Computed values

trigonal CaMn₅As₄ (P-3m1, no. 164)
functional: r2SCAN meta-GGA
conventional cell volume (10 atoms): 200.7 Å³
volume per atom: 20.07 Å³

cubic BN (Fm-3m, no. 225)
functional: r2SCAN meta-GGA
conventional cell volume: 42.56 Å³
number of atoms in the cell: 8

rhombohedral ZrGe₂N₄ (R3m, no. 160)
functional: DFT (PBE)
conventional cell volume (hexagonal axes, Z = 6): 488.6 Å³

orthorhombic Pd₃AgO₆ (Cmmm, no. 65)
functional: MACE-MPA-0 (machine-learned potential)
conventional cell volume: 240.0 Å³
number of formula units Z: 2
volume per atom: 12.00 Å³